Calculated properties

r2SCAN+U gives cubic ErMn₇O₁₂ (space group Im3̄) (remark: 4f moments left out) a net magnetic moment of 1.40 μB/atom.
r2SCAN meta-GGA gives tetragonal AlGaSe₄Zn (space group I4̄) a hole mass (in the ab plane) of 0.60 m_e and a hole mass (along c) of 1.0 m_e.
r2SCAN+rVV10 predicts that monoclinic GdGeKSe₄ (space group P2₁) has an energy above hull of 0.0 meV/atom, a cohesive energy of 4.17 eV/atom and a density of 4.91 g/cm³.
derived from AMSET without the carriers' screening of phonons (r2SCAN's bands fitted to HSE06's, with spin-orbit coupling), and from the phonons' Boltzmann equation (r2SCAN+rVV10) gives tetragonal Bi₂CdO₂Se₂ (space group P4̄m2) (temperature: 300) a peak figure of merit with electrons at 900 K for the lattice scaled from 300 K of 0.764.
r2SCAN+SOC gives La2Ge2Te (space group R-3m) a formation energy of -1.24 eV/atom.
PET-MAD-S 1.6+D3(BJ) (machine-learned potential) predicts that hexagonal KLiSe (space group P6̄m2) has a formation energy of -1.38 eV/atom.
r2SCAN meta-GGA gives monoclinic Ba₂F₆ORu (space group Cc) (remark: may be too low, without LO-TO splitting) a highest phonon frequency of 859 cm-1.
DFT (PBEsol) gives Zn2SiO4 (space group Fd-3m) a mean electronic relative permittivity of 4.021, a long-wavelength refractive index (mean over directions) of 2.005 and a birefringence (extraordinary less ordinary index) of 0.000. When Zn2SiO4 (willemite, R-3) is measured, the refractive index is 1.7 (single crystal, at 589 nm, single value for birefringent crystal) and the size of the birefringence is 0.03 (at 589 nm).